* triclinic lanthanum cobalt rhenium oxide (La₅CoRe₃O₁₆) (P1̄, triclinic): r²SCAN+U compression modulus 152 GPa